DFT results

We ran r2SCAN+rVV10 on O<sub>4</sub>SbV in P2<sub>1</sub>/m and found that its net magnetic moment is 0.00 μB per formula unit.

We ran r²SCAN on 1T-HfTe<sub>2</sub> and found that its magnetic moment is 0.00 μB per formula unit.

We ran r2SCAN+U on Gd3TiO6 in Ia-3 (remark: the magnetic order is undecided) and found that its net moment per formula unit is 1.0 μB.

When Ge<sub>3</sub>O<sub>25</sub>P<sub>6</sub>Si<sub>2</sub> in P-31c is calculated with r²SCAN, the total magnetic moment per formula unit is 0.00 μB.

When MnFeB2 in Pmc21 is calculated with PBEsol, the net magnetic moment is 3.10 μB per formula unit.

We ran MS2 on InSbSn<sub>2</sub> in I-42d and found that its net magnetic moment is 0.00 μB per formula unit.

We ran HSEsol on Pb<sub>3</sub>SnTe<sub>4</sub> in Pm-3m and found that its M<sub>tot</sub> per f.u. is 0.00 μ_B.

When Cd<sub>3</sub>Cs<sub>2</sub>Te<sub>4</sub> in Ibam is calculated with r2SCAN+rVV10, the magnetic moment is 0.00 μB/formula unit.

When CsPo<sub>6</sub>Sn<sub>2</sub>Tl in P1 is calculated with r²SCAN, the total spin moment per formula unit is 0.00 μB.

When IrMnTe<sub>4</sub> in P2/m is calculated with LDA (remark: other calculations of this phase find no net moment), the magnetic moment is 2.91 μB/formula unit.

We ran r²SCAN on CaLi<sub>2</sub>Sn in Fm-3m and found that its magnetic moment is 0.00 μB per formula unit.

When Au<sub>4</sub>Pd<sub>5</sub>Sn in P4/m is calculated with r²SCAN, the magnetic moment per formula unit is 0.00 μB.

We ran r²SCAN on SrRhIrSi2 in I-4m2 and found that its total magnetic moment is 0.00 μB per formula unit.

When Mg<sub>7</sub>Mn<sub>5</sub>O<sub>16</sub>V<sub>4</sub> in P-4m2 is calculated with r²SCAN, the total spin moment per formula unit is 0.00 μB.

When Ti2NbO3 in P-62m is calculated with r2SCAN+U, the magnetic moment per formula unit is 0.00 μB.

We ran r²SCAN on BRu<sub>3</sub> in P-6m2 and found that its net moment is 0.00 μB/formula unit.

When B<sub>2</sub>CO<sub>6</sub>Sb in P6<sub>3</sub>/mmc is calculated with r2SCAN+rVV10, the net moment is 0.00 μB/formula unit.

When CrFePt2P2 in P-62m is calculated with PBE (remark: another spin order may be lower), the total spin moment is 4.76 μB per formula unit.

When GdC2 in C2/m is calculated with r2SCAN+SOC (remark: another spin order may be lower), the magnetic moment is 6.97 μB/formula unit.

We ran r²SCAN on C<sub>2</sub>LaOs in Amm2 and found that its magnetic moment per formula unit is 0.00 μB.

When BaPbTi2O6 in R3m is calculated with r²SCAN, the total spin moment is 0.00 μB/formula unit.

We ran PBEsol on Ba<sub>3</sub>Mg<sub>4</sub>Na<sub>8</sub>O<sub>32</sub>P<sub>8</sub>Sr in P-3 and found that its net moment is 0.00 μB/formula unit.

We ran r²SCAN on Hf<sub>2</sub>MgO<sub>6</sub>Sr in P4<sub>2</sub>/nmc and found that its magnetic moment is 0.00 μB/formula unit.

When Cu(BF4)F in P4/n is calculated with r2SCAN+U, the net moment is 0.00 μB/formula unit.